We ran r²SCAN on ordered W₀.₇₅Mo₀.₂₅ (No. 225) and found that its Tc with μ* = 0.10 is 0.00 K and its Tc with μ* = 0.16 is 0.00 K.

When Sr₂MgAu₄Al₃ (No. 115) is calculated with r²SCAN, the Tc with μ* = 0.10 is 1.9 K and the Tc with μ* = 0.16 is 0.82 K.

When Li₂AgIn (No. 216) is calculated with r²SCAN, the Tc with μ* = 0.10 is 0.52 K and the Tc with μ* = 0.16 is 0.00 K.

We ran r²SCAN on NbMoNi6 (Pmm2) and found that its Tc with μ* = 0.10 is 0.00 K and its Tc with μ* = 0.16 is 0.00 K.

We ran PBEsol + spin-orbit coupling on VW₂Mo (No. 216) and found that its Tc with μ* = 0.10 is 0.00 K and its Tc with μ* = 0.16 is 0.00 K.